HSE06 hybrid DFT predicts that CaMo₂O₄ (I4₁/amd, tetragonal) has a theoretical energy gap of 2.33 eV.
r2SCAN+D3(BJ) gives a sheet of Sn5S2Se8 (C2/m) (1 layer) a cleaving energy of 0.30 J m⁻².
r2SCAN meta-GGA gives Y₄Fe₇Ge₆ (Im-3m, cubic) a density of states at the Fermi level of 0.57 per eV per atom.
r2SCAN meta-GGA predicts that KSmHP₃O₁₀ (P-1, triclinic) has a K/G of 1.58, a longitudinal sound velocity of 4.70 km s⁻¹, a transverse speed of sound of 2.75 km s⁻¹, a Debye-averaged speed of sound of 3.05 km s⁻¹, a T_D of 385 K and a κ_L,min of 1.0 W/m·K.
r2SCAN+U shifted to the HSE06 gap gives CsAg₂CeBr₆ (R3, rhombohedral) an ordinary refractive index at 589 nm of 1.92 and a refractive index n in the crystallographic c direction at λ = 589 nm of 1.93.
r2SCAN meta-GGA predicts that huntite-type neodymium gallium borate has a ΔE_f of -2.58 eV per atom.
HSEsol gives Y₅N (R-3m, rhombohedral) a density of states N(E) averaged over approximately E_F ± 0.2 eV of 0.821 states/eV per atom.
r2SCAN meta-GGA predicts that the N–vacancy pair moving on the C sublattice in silicon carbide (4H, charge state -1) (remark: this method missed its lab check) has a migration energy within the (0 0 1) plane of 3.85 eV.
r2SCAN with HSE06 band edges predicts that the Si_N defect in BaSiN₂ (Cmce, orthorhombic) (8f site at (0, 0.1, 0.42), most favorable growth conditions for the defect) (remark: further charges may be stable) has a ΔE_f(q = +2) with the Fermi energy at the VBM of 2.97 eV, a ΔE_f(q = +1) with the Fermi energy at the VBM of 3.31 eV, a ΔE_f(q = 0) with the Fermi energy at the VBM of 4.30 eV and a ΔE_f(q = -1) with the Fermi energy at the VBM of 6.39 eV.
r2SCAN+rVV10 with HSE06 band edges gives cubic cadmium telluride (100) deposited on cubic barium selenide (100) a valence band offset E_v(CdTe) − E_v(BaSe) of 0.856 eV and a conduction band offset E_c(CdTe) − E_c(BaSe) of -0.520 eV.
r2SCAN meta-GGA predicts that Hf₄Ir₅Zn (P4/mmm, tetragonal) has a V_zz(Zn) of -0.65 ×10²¹ V/m², an EFG asymmetry (Zn) of 0.00, a magnitude of e²qQ/h at the Zn site of 1.91 MHz and a highest-frequency Zn NQR line of 0.574 MHz.
r2SCAN meta-GGA predicts that Ba₃Bi₂O₆ (P-1, triclinic) has a ΔE_f of -2.22 eV per atom.
r2SCAN meta-GGA gives Y₆AgZn₅ (Cmmm, orthorhombic) an average QTAIM atomic volume of Y of 17.5 Å³, an average QTAIM atomic volume of Ag of 30.6 Å³ and an average QTAIM atomic volume of Zn of 27.7 Å³.
r2SCAN meta-GGA predicts that PaFe4P12 (Im-3) has a ΔE_f of -0.56 eV per atom.
r2SCAN meta-GGA gives YPd₂Al₂ (I4/mmm, tetragonal) a ρλ product along the least favorable axis of 17.7 ×10⁻¹⁶ Ω m².
HSE06 hybrid DFT predicts that Ni₆PdPt (P4/mmm, tetragonal) has a theoretical energy gap of 0.00 eV.
r2SCAN meta-GGA predicts that Sc₆AuSb₂ (P-62m, hexagonal) has an EFG asymmetry (Sb) of 0.00.
r2SCAN+rVV10 predicts that orthorhombic copper monotelluride (001) grown on monoclinic zinc pyrovanadate (110) has a d_min (film–substrate) of 3.27 Å and a dipole-induced potential shift at the interface of -0.45 eV.
r2SCAN meta-GGA predicts that Y₂Rh₅GaB₂ (P4/mbm, tetragonal) has an absorptive part ε_2 of the interband dielectric function averaged from 800 to 2500 nm of 31.
r2SCAN meta-GGA predicts that Y₃Pd₃Al₈ (C2/m, monoclinic) has a width of the photon-energy range with hyperbolic dispersion of 0.00 eV and an absorptive part ε_2 of the interband dielectric function averaged from 800 to 2500 nm of 41.
r2SCAN meta-GGA predicts that Nb₃SiB (Cmcm, orthorhombic) has a minimum niobium–boron bond distance d_min of 2.20 Å and a minimum niobium–silicon bond distance d_min of 2.60 Å.
r2SCAN+U gives NiAsO₂ (R-3m, rhombohedral) an absorptive part of the interband relative permittivity at 3 eV of 4.1 and an absorptive part of the interband relative permittivity at 5 eV of 5.2.
r2SCAN+rVV10 gives CaEu₂AsCl₃ (P4/mmm, tetragonal) a volume magnetization μ_0M of 0.81 T and a spin polarization of the density of states at the Fermi level of 100 %.
r2SCAN meta-GGA gives Li₂SrGeO₂S₂ (C2, monoclinic) a Ge 4s PDOS per atom integrated over occupied states of 0.8, a DOS-weighted average of E − E_VBM over occupied Ge 4s states of -7.63 eV, a Ge 4p PDOS per atom integrated over occupied states of 1.6, a DOS-weighted average of E − E_VBM over occupied Ge 4p states of -4.87 eV, an O 2p PDOS per atom integrated over occupied states of 5.2 and a DOS-weighted average of E − E_VBM over occupied O 2p states of -2.28 eV.